Simulation summary

Pt3Bi2Sb [Cmcm]; r²SCAN; nearest neighbours (Pt–Sb): 2.74 Å; nearest neighbours (Pt–Pt): 2.77 Å; nearest neighbours (Pt–Bi): 2.88 Å
LaYFe4 [F-43m]; r²SCAN; nearest neighbours (Fe–Fe): 2.63 Å; nearest neighbours (La–Fe): 3.09 Å; nearest neighbours (Y–Fe): 3.09 Å
TlCuZrTe2Se [Cmcm]; r²SCAN+rVV10; nearest neighbours (Cu–Se): 2.44 Å; nearest neighbours (Cu–Te): 2.58 Å; nearest neighbours (Zr–Se): 2.74 Å; nearest neighbours (Tl–Se): 3.31 Å
NH4ZnBr3 [P1]; r²SCAN+rVV10; nearest neighbours (N–H): 1.02 Å; nearest neighbours (H–Br): 2.26 Å; nearest neighbours (Zn–Br): 2.34 Å
Dy4O4(BO3)Cl [P21/c]; r²SCAN; nearest neighbours (B–O): 1.36 Å; nearest neighbours (Dy–O): 2.20 Å; nearest neighbours (Dy–Cl): 2.87 Å
AuSc4TeSe2 [P2/m]; r²SCAN; nearest neighbours (Sc–Se): 2.70 Å; nearest neighbours (Au–Sc): 2.78 Å; nearest neighbours (Sc–Te): 2.89 Å
potassium metaborate [R-3c]; r²SCAN; nearest neighbours (B–O): 1.31 Å; nearest neighbours (K–O): 2.76 Å
La2MgZn4Ga3 [P-4m2]; r²SCAN; nearest neighbours (Zn–Ga): 2.47 Å; nearest neighbours (Mg–Zn): 2.64 Å; nearest neighbours (La–Ga): 3.27 Å
Ba2Sr2Y2Cu6O13 [Fmm2]; r²SCAN+U; nearest neighbours (Cu–O): 1.81 Å; nearest neighbours (Y–O): 2.34 Å; nearest neighbours (Sr–O): 2.58 Å; nearest neighbours (Ba–O): 2.71 Å
ScZr2Sn [P4/mmm]; r²SCAN; nearest neighbours (Sc–Sn): 3.13 Å; nearest neighbours (Zr–Zr): 3.13 Å
ThCr2Si2-type SrPd2Sb2; r²SCAN; nearest neighbours (Pd–Sb): 2.67 Å; nearest neighbours (Sr–Sb): 3.60 Å
GdNi2Sn2 [P4/nmm]; r²SCAN; nearest neighbours (Ni–Sn): 2.48 Å; nearest neighbours (Gd–Ni): 3.24 Å